First-principles data

- cobalt monogermanide [R-3m, rhombohedral]: PET-OMat-S (machine-learned potential) cell volume V (hexagonal axes, Z = 3) 77.22 Å³